First-principles data

[DFT-r2SCAN] Nb3Mn2Zn [#123]: formation energy relative to the convex hull = 117 meV per atom, E_coh = 4.50 eV/atom, density of states at the Fermi level = 0.30 per eV per atom, unrenormalized Sommerfeld coefficient γ0 = 4.20 mJ/(mol K²), theoretical density = 8.47 g/cm³
[PBEsol+DMFT] Ti7GaN2 [#225]: linear specific heat coefficient γ = 44.76 mJ/(mol K²)
[DFT-PBEsol] Ni2GaAl [Fm-3m]: softest optical mode frequency at q = 0 (negative if unstable) = 161.6 cm⁻¹, coefficient of linear expansion at room temperature averaged over the three principal axes = 13.46 ppm/°C, thermodynamic Grüneisen parameter γth at room temperature = 2.173, Cp(300 K) = 95.40 J/(mol K), entropy S at T = 298.15 K = 119.48 J/(mol K)
[PBEsol+DMFT] MgMoIr2 [#123]: linear specific heat coefficient γ = 5.616 mJ/(mol K²)
[DFT-r2SCAN] ScMgIn [#194]: formation energy relative to the convex hull = 0.0 meV per atom, E_coh = 3.10 eV/atom, density of states at the Fermi level = 0.20 per eV per atom, unrenormalized Sommerfeld coefficient γ0 = 1.38 mJ/(mol K²), theoretical density = 4.62 g/cm³
[DFT-r2SCAN] Cu3Au2Si [#8]: formation energy relative to the convex hull = 92 meV per atom, E_coh = 3.83 eV/atom, density of states at the Fermi level = 0.28 per eV per atom, unrenormalized Sommerfeld coefficient γ0 = 3.96 mJ/(mol K²), theoretical density = 12.05 g/cm³, formation enthalpy with spin-orbit coupling = 0.020 eV/atom
[DFT-PBEsol] Nb6PdRh [#200]: coefficient of linear expansion at room temperature averaged over the three principal axes = 6.219 ppm/°C, thermodynamic Grüneisen parameter γth at room temperature = 1.634, Cp(300 K) = 196.72 J/(mol K), entropy S at T = 298.15 K = 274.16 J/(mol K)
[r²SCAN, quasi-harmonic to first order, at constant pressure, with the electrons' part, if any] MgHf3N [#63]: heat capacity at constant pressure at room temperature (r2SCAN) = 113.5 J/(mol K)
[DFT-r2SCAN] Ti4Nb2Bi [#5]: formation energy relative to the convex hull = 60 meV per atom, E_coh = 4.89 eV/atom, density of states at the Fermi level = 0.96 per eV per atom, unrenormalized Sommerfeld coefficient γ0 = 15.89 mJ/(mol K²), theoretical density = 7.47 g/cm³, formation enthalpy with spin-orbit coupling = -0.030 eV/atom
[DFT-r2SCAN] LiCuPu2O8 [#65]: formation energy relative to the convex hull = 70 meV per atom, E_coh = 5.04 eV/atom, density of states at the Fermi level = 0.05 per eV per atom, unrenormalized Sommerfeld coefficient γ0 = 1.6 mJ/(mol K²), theoretical density = 7.98 g/cm³, formation enthalpy with spin-orbit coupling = -2.232 eV/atom
[DFT-r2SCAN] Y2ZnGa3 [Pmm2]: formation energy relative to the convex hull = 32 meV per atom, E_coh = 3.73 eV/atom, density of states at the Fermi level = 0.49 per eV per atom, unrenormalized Sommerfeld coefficient γ0 = 6.96 mJ/(mol K²), theoretical density = 6.18 g/cm³
[DFT-r2SCAN] Mg2Mn3AlS8 [#12]: formation energy relative to the convex hull = 53 meV per atom, E_coh = 4.03 eV/atom, density of states at the Fermi level = 0.20 per eV per atom, unrenormalized Sommerfeld coefficient γ0 = 6.6 mJ/(mol K²), theoretical density = 3.07 g/cm³